Task: estimate the r2SCAN+rVV10 result for monoclinic C₈H₂₀Cl₄MoO₂ [P2₁/c].
Answer: magnetic moment 2.00 μB/formula unit

Q: What does PBE+U give for rhombohedral NiFe₂MoO₆ [R3] (remark: another spin order may be lower)?
A: The net moment is 6.0 μB/formula unit.

Q: What does r²SCAN give for hexagonal ZnSc₄N₃ [P6₃/mmc]?
A: The net moment per formula unit is 0.29 μB.

Q: What does r²SCAN give for cubic Ba₂ZnOsO₆ [Fm3̄m]?
A: The total spin moment per formula unit is 2.0 μB.